First-principles data

With r2SCAN with HSE06 band edges, we obtain for a fluorine-on-oxygen antisite in rhombohedral AuOF (R-3) (in equilibrium with the phases into which the crystal would decompose) a defect formation energy E^f for a mid-gap Fermi level of 1.29 eV.
Calculations on chlorine at the oxygen position in triclinic ZnTaO3F (P-1) (site 2i at 0.21 0.38 0.9, in the growth that favours it most) with r2SCAN with HSE06 band edges yield a defect formation energy E^f for a mid-gap Fermi level of 0.38 eV.
With r2SCAN with HSE06 band edges, we obtain for iridium at the tantalum position in B-ditantalum pentoxide (in the growth that favours it most) a defect formation energy E^f for a mid-gap Fermi level of 1.73 eV.
Calculations on cobalt at the lanthanum position in tetragonal lanthanum oxide fluoride (in the growth that favours it most) with r2SCAN with HSE06 band edges yield a defect formation energy E^f for a mid-gap Fermi level of 1.14 eV.
Calculations on an iodine vacancy in trigonal RbMgAsI6 (P312) (in equilibrium with the phases into which the crystal would decompose) with r2SCAN+rVV10 with HSE06 band edges yield a defect formation energy E^f for a mid-gap Fermi level of 1.16 eV.
With r2SCAN with HSE06 band edges, we obtain for Li on Ca's site in anhydrite (CaSO4) (Cmcm) (in the growth that favours it most) (remark: further charges may be stable) a defect formation energy E^f for a mid-gap Fermi level of -0.77 eV.
With r2SCAN with HSE06 band edges, we obtain for lithium at the strontium position in strontianite (strontium carbonate) (Pnma) (in the growth that favours it most) (remark: further charges may be stable) a defect formation energy E^f for a mid-gap Fermi level of 0.17 eV.
Calculations on a calcium vacancy in double perovskite Ba2CaTeO6 (in the growth that favours it most) with r2SCAN with HSE06 band edges yield a defect formation energy E^f for a mid-gap Fermi level of -0.39 eV.
Calculations on thulium at the cadmium position in tetragonal MgCdZn2Se4 (I-42m) (in the growth that favours it most) with r2SCAN+rVV10 with HSE06 band edges yield a defect formation energy E^f for a mid-gap Fermi level of 0.84 eV.
With r2SCAN with HSE06 band edges, we obtain for tin at the bismuth position in monoclinic Ba2LaBiO6 (C2/m) (in the growth that favours it most) a defect formation energy E^f for a mid-gap Fermi level of 0.70 eV.
With r2SCAN+rVV10 with HSE06 band edges, we obtain for a bismuth vacancy in monoclinic BiInS3 (P21/m) (in the growth that favours it most) a defect formation energy E^f for a mid-gap Fermi level of 1.07 eV.
Calculations on O vacancy in SrLaInO4 (Pca21) (site 4a at 0.03 0.46 0.78, in the growth that favours it most) with r2SCAN with HSE06 band edges (remark: further charges may be stable) yield a defect formation energy E^f for a mid-gap Fermi level of 0.76 eV.
With r2SCAN+rVV10 with HSE06 band edges, we obtain for O on As's site in CuPt-ordered In2AsP (R3m) (in the growth that favours it most) a defect formation energy E^f for a mid-gap Fermi level of 1.48 eV.
Calculations on lead at the bismuth position in rhombohedral BiInTe2 (R3m) (in the growth that favours it most) with r2SCAN+rVV10 with HSE06 band edges (remark: The perfect crystal gains by a distortion that a defect or a carrier set off in another calculation, so it is probably unstable at 0 K, and these numbers are for the undistorted form) yield a defect formation energy E^f for a mid-gap Fermi level of -0.15 eV.
With r2SCAN with HSE06 band edges, we obtain for bromine at the selenium position in tetragonal palladium monoselenide (P42/mbc) (site 16i at 0.11 0.82 0.22, in the growth that favours it most) (remark: further charges may be stable) a defect formation energy E^f for a mid-gap Fermi level of 0.69 eV.
With r2SCAN with HSE06 band edges, we obtain for a zinc vacancy in monoclinic ZnP2S6 (C2/c) (in the growth that favours it most) (remark: further charges may be stable) a defect formation energy E^f for a mid-gap Fermi level of 0.42 eV.
With r2SCAN with HSE06 band edges, we obtain for gallium at the germanium position in tetragonal ZnAl2GeN4 (I-42m) (in equilibrium with the phases into which the crystal would decompose) (remark: further charges may be stable) a defect formation energy E^f for a mid-gap Fermi level of 1.14 eV.
With r2SCAN with HSE06 band edges, we obtain for Al on Mg's site in alpha-Mg2V2O7 (P21/c) (site 4e at 0.15 0.12 0.46, in the growth that favours it most) (remark: further charges may be stable) a defect formation energy E^f for a mid-gap Fermi level of -0.41 eV.
Calculations on Br on Se's site in Sc2Se3 (Fddd) (site 16e at 0.37 0.12 0.12, in the growth that favours it most) with r2SCAN with HSE06 band edges (remark: further charges may be stable) yield a defect formation energy E^f for a mid-gap Fermi level of -0.34 eV.
With r2SCAN+rVV10 with HSE06 band edges, we obtain for a tellurium-on-zinc antisite in orthorhombic HgZn3Te4 (Pmn21) (site 2a at 0 0.83 0.5, in the growth that favours it most) a defect formation energy E^f for a mid-gap Fermi level of 1.65 eV.
With r2SCAN with HSE06 band edges, we obtain for the oxygen self-interstitial in orthorhombic BaAl4O7 (Pnma) (in the growth that favours it most) (remark: further charges may be stable) a defect formation energy E^f for a mid-gap Fermi level of 1.73 eV.
Calculations on the oxygen self-interstitial in rhombohedral Sr2O(CN2) (R-3m) (in the growth that favours it most) with r2SCAN with HSE06 band edges (remark: further charges may be stable) yield a defect formation energy E^f for a mid-gap Fermi level of 3.79 eV.
With r2SCAN with HSE06 band edges, we obtain for lanthanum at the mercury position in monoclinic Cu2HgSnSe3S (Cm) (in the growth that favours it most) a defect formation energy E^f for a mid-gap Fermi level of 1.28 eV.
With r2SCAN with HSE06 band edges, we obtain for a sulfur vacancy in monoclinic Cu2B2SeS3 (C2) (site 4c at 0.25 0.77 0.31, in the growth that favours it most) (remark: further charges may be stable) a defect formation energy E^f for a mid-gap Fermi level of 2.34 eV.
With r2SCAN with HSE06 band edges, we obtain for the oxygen self-interstitial in orthorhombic CaZnO2 (Pna21) (in the growth that favours it most) a defect formation energy E^f for a mid-gap Fermi level of 2.08 eV.
Calculations on the rubidium self-interstitial in orthorhombic rubidium platinocyanide (Imma) (in equilibrium with the phases into which the crystal would decompose) with r2SCAN with HSE06 band edges (remark: further charges may be stable) yield a defect formation energy E^f for a mid-gap Fermi level of -1.37 eV.
With r2SCAN with HSE06 band edges, we obtain for Si vacancy in Cu2ZnSiTe2S2 (C2) (in the growth that favours it most) a defect formation energy E^f for a mid-gap Fermi level of 2.32 eV.
With r2SCAN with HSE06 band edges, we obtain for nitrogen at the carbon position in T2-MgAl2C2 (P-3m1) (in the growth that favours it most) a defect formation energy E^f for a mid-gap Fermi level of 0.85 eV.
Calculations on interstitial S in HgBeS2 (I-42d) (in the growth that favours it most) with r2SCAN with HSE06 band edges yield a defect formation energy E^f for a mid-gap Fermi level of 2.25 eV.
With r2SCAN with HSE06 band edges, we obtain for a selenium vacancy in monoclinic Ag2Ga2SeS3 (C2) (in the growth that favours it most) a defect formation energy E^f for a mid-gap Fermi level of 1.81 eV.
Calculations on iron at the bismuth position in epsilon-bismuth sesquioxide (in the growth that favours it most) with r2SCAN with HSE06 band edges yield a defect formation energy E^f for a mid-gap Fermi level of 1.57 eV.
With r2SCAN with HSE06 band edges, we obtain for Si on Zr's site in ZrSiO4 (I41/amd) (in the growth that favours it most) a defect formation energy E^f for a mid-gap Fermi level of 4.51 eV.